First-principles data

Pb₃O₂Br₂ (space group Pnma, orthorhombic) was studied in r2SCAN+rVV10, where its incompressibility equals 28 GPa.
Sr₂Zn₅Si₃ (space group P4mm, tetragonal) was studied in r2SCAN meta-GGA, where its incompressibility equals 70 GPa.